DFT results

[SOGGA] CaMgZn2Al (No. 119): unit cell volume = 201.5 Å³, number of formula units Z = 2
[r2SCAN+rVV10] BaZnF4 (No. 36): unit cell volume = 347.5 Å³, number of atoms in the cell = 24, volume per atom = 14.48 Å³
[r²SCAN] Na7Al(CO3)2(HCO3)2F4 (No. 2): unit cell volume = 323.4 Å³, number of formula units Z = 1
[HSE] Ti3Li (P4/mmm): cell volume (Z = 1) = 73.05 Å³
[r2SCAN+rVV10] KLaS2 (No. 166): volume of the conventional unit cell (hexagonal axes) = 343.9 Å³, number of formula units Z = 3
[r2SCAN+rVV10] C12H6Br2Cu2FeN8 (No. 15): unit-cell volume (Z = 4) = 1576 Å³
[r²SCAN] BaPt (No. 194): cell volume = 122.0 Å³, number of formula units Z = 2
[GGA-PBEsol] WMnO4 (No. 63) (remark: not the ground state): unit-cell volume = 333.3 Å³, number of formula units Z = 4
[r²SCAN] Ge2Si5C (I-4): unit cell volume (Z = 2) = 281.7 Å³
[rigid-ion Morse (force field)] GeSiO4 (No. 113): volume of the conventional unit cell = 106.6 Å³, number of formula units Z = 2
[r2SCAN+rVV10] GaAlSb2 (R3m): unit cell volume (hexagonal axes) = 346.0 Å³, number of atoms in the cell = 12
[r²SCAN] CsRbAuP (No. 40): volume of the conventional unit cell = 535.8 Å³, number of formula units Z = 4